DFT results

[r2SCAN] VCr2Ga2 (space group C2/m): shear modulus = 79.4 GPa, Young's modulus = 190 GPa, Poisson ratio = 0.20, density = 6.73 g/cm³, hydrostatic bulk modulus = 104 GPa, universal anisotropy index = 0.90
[r2SCAN] In2H2Te2SO11 (space group C2/c): r2SCAN gap without the coupling = 4.21 eV